DFT results

| Crystal | Space group | System | Functional | Remark | 900 K Seebeck coefficient when doped to 1e+18 carriers per cubic centimeter [μV/K] | 900 K Seebeck coefficient when doped to 1e+19 carriers per cubic centimeter [μV/K] | 900 K Seebeck coefficient when doped to 1e+20 carriers per cubic centimeter [μV/K] | 900 K Seebeck coefficient when doped to 1e+21 carriers per cubic centimeter [μV/K] |
|---|---|---|---|---|---|---|---|---|
| Cu2Ga2Se3S | C2 | holes | r2SCAN + SOC | The undoped crystal's own electrons and holes change the coefficient by 10 μV/K or more up to 10¹⁸ per cm³ at 900 K, and the second set's often at heavier doping and lower temperature too. Those values hang on the gap, and on giving electrons and holes the same relaxation time. r2SCAN usually makes a gap too narrow. HSE06 gives these bands a gap of 1.51 eV | 225 | 512 | 330 | 164 |
| monoclinic NiP₂Se₆ | No. 5 | n-type carriers | r2SCAN + SOC | The undoped crystal's own electrons and holes change the coefficient by 10 μV/K or more up to 10¹⁹ per cm³ at 300 K, up to 10²⁰ at 600 K and up to 10²¹ at 900 K, and the second set's often at heavier doping and lower temperature too. Those values hang on the gap, and on giving electrons and holes the same relaxation time. r2SCAN usually makes a gap too narrow. HSE06 gives these bands a gap of 0.56 eV | -32 | -39 | -108 | -154 |
| monoclinic silver magnesium indium selenide (AgMg₂InSe₄) | No. 8 | positive charge carriers (holes) | r2SCAN + SOC | The undoped crystal's own electrons and holes change the coefficient by 10 μV/K or more up to 10¹⁸ per cm³ at 600 K and up to 10¹⁹ at 900 K, and the second set's often at heavier doping and lower temperature too. Those values, of which some even have their sign reversed, hang on the gap, and on giving electrons and holes the same relaxation time. r2SCAN usually makes a gap too narrow. HSE06 gives these bands a gap of 1.15 eV | -114 | 410 | 289 | 95 |
| monoclinic Bi₂SiO₅ | No. 15 | n-type carriers | r2SCAN + SOC | - | -723 | -524 | -327 | -136 |
| Ru2NbAl | Fm-3m | holes | HSE06 + SOC | - | -2 | 68 | 230 | 109 |
| tetragonal ordered Sr₀.₅Ca₀.₅CrO₄ | No. 119 | n-type carriers | r2SCAN + SOC | - | -694 | -496 | -301 | -129 |
| InTiF5 | Immm | holes | r2SCAN+U + SOC | - | 715 | 517 | 320 | 133 |
| Mg2TaN3 | C2/c | electrons | HSE06 + SOC | - | -648 | -450 | -257 | -96 |
| AgGaTeS | Cc | holes | HSE06 + SOC | - | 657 | 461 | 279 | 139 |
| Ca2MgMoN4 | Pmn21 | holes | r2SCAN + SOC | - | 778 | 580 | 382 | 192 |